Simulation summary

## nickelous oxide (NiO) (P4₂/mmc, tetragonal)
WC results
elastic constant C11: 279.7 GPa
elastic constant C12: 112.3 GPa
elastic constant C13: 183.1 GPa
elastic constant C33: 457.9 GPa

## inverse spinel NiFe2O4 (Imma)
GGA-PBEsol results
remark: in the model cell's axes, which needn't be the real crystal's
elastic constant C11: 268 GPa
elastic constant C12: 136 GPa
elastic constant C13: 145 GPa
elastic constant C33: 260 GPa
elastic constant C44: 63.0 GPa
elastic constant C66: 51.8 GPa

## Rh₃Zn₂Sb (P3̄m1, trigonal)
SevenNet-l3i5 (machine-learned potential) results
elastic constant C11: 210.2 GPa
elastic constant C12: 158.2 GPa
elastic constant C13: 128.4 GPa
elastic constant C33: 199.2 GPa
elastic constant C44: 14.21 GPa

## tetraboron carbide (B₄C) (Cm, monoclinic)
PBE+D3 results
remark: in the model cell's axes, which needn't be the real crystal's
elastic constant C11: 505 GPa
elastic constant C12: 103 GPa
elastic constant C13: 93.9 GPa
elastic constant C33: 564 GPa
elastic constant C44: 204 GPa
elastic constant C66: 189 GPa

## Mn5Si3O12 (Ia-3d)
r2SCAN+D3 results
remark: D3 may have made this false; in the listed cell's axes, as a mean over any domains of the calculated I4_1/a structure
elastic constant C11: 225 GPa
elastic constant C12: 129 GPa
elastic constant C13: 129 GPa
elastic constant C33: 225 GPa
elastic constant C44: 48.2 GPa
elastic constant C66: 48.2 GPa

## Zn2GaAl2 (P-3m1)
SevenNet-l3i5 (machine-learned potential) results
elastic constant C11: 71.61 GPa
elastic constant C12: 64.16 GPa
elastic constant C13: 49.67 GPa
elastic constant C33: 43.50 GPa
elastic constant C44: 8.35 GPa

## HfNbAs (P4/nmm, tetragonal)
GGA-PBEsol results
remark: doubtful: the cell is unstable against strain in DFT
elastic constant C11: 177.3 GPa
elastic constant C12: 228.4 GPa
elastic constant C13: 101.2 GPa
elastic constant C33: 331.2 GPa
elastic constant C44: 59.53 GPa

## YBi (Pm-3m)
MACE-MPA-0 (machine-learned potential) results
remark: doubtful: the cell is unstable against strain in DFT
elastic constant C11: 42.12 GPa
elastic constant C12: 52.30 GPa
elastic constant C44: -8.32 GPa